Simulation summary

crystal & symmetry & method & result \\
\hline
tetragonal MgCd$_{4}$S$_{5}$ & I$\bar{4}$ & r²SCAN+rVV10 & volume of the conventional unit cell (20 atoms) 488.8 Å³ \\
Sb4S3Te3 & Cm & MACE-MPA-0+D3(BJ) (machine-learned potential) & unit cell volume 552.6 Å³; number of formula units Z 2; volume per atom 27.63 Å³ \\
triclinic LiMoOBrF$_{4}$ & P1 & rev-vdW-DF2 & volume of the unit cell 244.2 Å³; number of atoms in the cell 16 \\
Ga3BN3As & P3m1 & MACE-MPA-0 (machine-learned potential) & volume of the unit cell (Z = 1) 106.2 Å³ \\